Computed values

Crystal; Space group; Functional; Result
Cu4AuSn; C2; DFT-r2SCAN; "unit cell volume 171.0 Å³; number of atoms in the cell 12"
VCr3Ru4; Im-3m; DFT-r2SCAN; "cell volume 214.5 Å³; number of formula units Z 2"
C6H4Cl2CuN2; P2_1/c; r2SCAN+rVV10; "unit cell volume (Z = 4) 781.8 Å³; volume per atom 13.03 Å³"
wurtzite GaN; P63mc; DFT-r2SCAN; volume of the unit cell (4 atoms) 45.48 Å³
CsCoO2; P21; r2SCAN+U; "conventional cell volume 291.8 Å³; number of atoms in the cell 16; volume per atom 18.24 Å³"
HfZrTi2Si4; Pm; DFT-PBEsol; "unit cell volume 127.1 Å³; number of atoms in the cell 8; volume per atom 15.89 Å³"
CaSnTe2; R-3m; DFT-HSE06; "volume of the conventional unit cell (hexagonal axes) 393.5 Å³; number of atoms in the cell 12"
R8 elemental silicon; -; PW91; cell volume (hexagonal axes, 24 atoms) 438.8 Å³
Li2GeWO6; R-3; DFT (LDA); unit cell volume (hexagonal axes, Z = 3) 281.6 Å³
Sn2SSe; Fd-3m; PET-OMat-S (machine-learned potential); "volume of the unit cell 1687 Å³; number of formula units Z 16; volume per atom 26.36 Å³"
zinc metasilicate (ZnSiO3); Ibam; DFT-PBE; volume of the unit cell (Z = 8) 576.9 Å³
Na2Li2HfO4; C2/m; SevenNet-l3i5+D3(BJ) (machine-learned potential); "volume of the conventional unit cell (Z = 2) 212.3 Å³; volume per atom 11.80 Å³"
AlAg2; I4/mmm; DFT-HSE06; "unit cell volume (6 atoms) 99.58 Å³; volume per atom 16.60 Å³"
Ba2Ag2F7; C2/m; DFT-r2SCAN; "unit cell volume 376.9 Å³; number of formula units Z 2"
RuCoAl2; I4/mmm; PW91; cell volume (Z = 4) 203.8 Å³
PbSn2Se2Te; P3m1; PET-OMAD-S (machine-learned potential); "unit cell volume (6 atoms) 171.2 Å³; volume per atom 28.53 Å³"
SrAl2NbO6; I-42m; DFT-PBEsol; volume of the unit cell (20 atoms) 200.2 Å³
RbKSn2Sb2; P3m1; r2SCAN+rVV10; "unit-cell volume 222.3 Å³; number of formula units Z 1"
rutile-type magnesium dihydride; -; OFR2; conventional cell volume (6 atoms) 59.16 Å³
boron nitride (BN); P-6m2; rev-vdW-DF2; "cell volume V (4 atoms) 35.36 Å³; volume per atom 8.840 Å³"
Cu2MgHfO4; P2/m; DFT-r2SCAN; unit cell volume (8 atoms) 99.44 Å³
Na3TbCl6; R-3; DFT-r2SCAN; "unit cell volume (hexagonal axes, 30 atoms) 807.3 Å³; volume per atom 26.91 Å³"
Ag7Al; Fm-3m; DFT-PBEsol; "conventional cell volume 527.1 Å³; number of atoms in the cell 32; volume per atom 16.47 Å³"
Pt2NiSi4; R-3m; r2SCAN+rVV10; volume of the conventional unit cell (hexagonal axes, 21 atoms) 310.8 Å³